Computed values

Ca2ZnMnO5 in #36; HSE; magnitude of the largest Mn magnetic moment within atomic spheres: 2.70 Bohr magnetons
LiZn2V3O8 in #15; HSE; magnitude of the largest V magnetic moment within atomic spheres: 1.46 Bohr magnetons
BaAg(SeO3)2 in #15; HSE; magnitude of the largest Ag magnetic moment within atomic spheres: 0.48 Bohr magnetons; magnitude of the largest O magnetic moment within atomic spheres: 0.11 Bohr magnetons
CsRbF3 in #8; HSE; magnitude of the largest F magnetic moment within atomic spheres: 0.48 Bohr magnetons
Ba3GaO5 in #140; HSE; magnitude of the largest O magnetic moment within atomic spheres: 0.84 Bohr magnetons
FrCuCl3 in #15; HSE; magnitude of the largest Cu magnetic moment within atomic spheres: 0.67 Bohr magnetons; magnitude of the largest Cl magnetic moment within atomic spheres: 0.13 Bohr magnetons
ZnNiGeO4 in #91; HSE; magnitude of the largest Ni magnetic moment within atomic spheres: 1.70 Bohr magnetons
FeH2Cl2 in #66; HSE; magnitude of the largest Fe magnetic moment within atomic spheres: 3.50 Bohr magnetons
FrNiAlF6 in #74; HSE; magnitude of the largest Ni magnetic moment within atomic spheres: 1.76 Bohr magnetons
Mn2AtBr3 in #164; HSE; magnitude of the largest Mn magnetic moment within atomic spheres: 4.59 Bohr magnetons
MnGeO4 in #65; HSE; magnitude of the largest Mn magnetic moment within atomic spheres: 2.60 Bohr magnetons
VBr2 (vanadium(II) bromide) in #164; HSE; magnitude of the largest V magnetic moment within atomic spheres: 2.58 Bohr magnetons
Na2NiVS4 in #2; HSE; magnitude of the largest Ni magnetic moment within atomic spheres: 0.98 Bohr magnetons; magnitude of the largest V magnetic moment within atomic spheres: 0.20 Bohr magnetons
BaFe(AsO4)2 in #5; HSE; magnitude of the largest Fe magnetic moment within atomic spheres: 4.06 Bohr magnetons; magnitude of the largest O magnetic moment within atomic spheres: 0.46 Bohr magnetons
K2Ni(CO3)2·4H2O in #14; HSE; magnitude of the largest Ni magnetic moment within atomic spheres: 1.74 Bohr magnetons
Rb2YOsO6 in #225; HSE; magnitude of the largest Os magnetic moment within atomic spheres: 0.42 Bohr magnetons